Computed values

HSEsol run on CaBeC [P4/nmm] finished: total magnetic moment = 0.00 μB per formula unit
r²SCAN run on A15 Nb₃Pt finished: total magnetic moment = 0.00 μB per formula unit
GGA-PBE run on Mn₂FePtPd₄ [Pmm2] (remark: not the ground state) finished: total magnetic moment = 12.26 μB per formula unit
PBEsol+SOC run on FeCo₄Ni [P3m1] (remark: another spin order may be lower) finished: total magnetic moment = 9.52 μB per formula unit
r²SCAN run on RbCoO₂ [Cmce] finished: total magnetic moment = 0.00 μB per formula unit
r²SCAN run on HoPt₃ [Pm-3m] (remark: 4f moments left out) finished: total magnetic moment = 0.00 μB per formula unit
GGA-PBE run on monoclinic Cu2SiS3 [Cc] finished: total magnetic moment = 0.00 μB per formula unit
r²SCAN run on CrMoO4 [P-421m] finished: total magnetic moment = 4.00 μB per formula unit